First-principles data

Task: estimate the DFT-PBEsol result for ZrTiO4 (I41/a).
Answer: unit-cell volume (24 atoms) 253.9 Å³

Task: estimate the DFT-PBEsol result for MnPd5 (Cmmm).
Answer: cell volume V (Z = 2) 172.7 Å³

Task: estimate the DFT-r2SCAN result for NbPtGa (F-43m).
Answer: volume of the conventional unit cell 218.9 Å³ and number of formula units Z 4

Task: estimate the DFT-PBE result for K$_6$AsI$_3$ (P$\bar{3}$1c).
Answer: unit-cell volume 1122 Å³ and number of atoms in the cell 20